DFT (r2SCAN) run on Ba2FeOsO6 [R-3m], 189Os Mössbauer spectrum finished: mean isomer shift δ (vs. ¹⁸⁹Ir source) = -0.29 mm/s